crystal	space group	method	largest lasting moment of a d shell in the paramagnet [μB]	largest instantaneous moment of a d shell [μB]	mass enhancement of the quasiparticles
ordered NbNiGe0.5Si0.5	P4mm	PBEsol+DMFT	0.115	1.729	1.256
AuIrV6	Pm-3	PBEsol+DMFT	0.244	1.904	1.303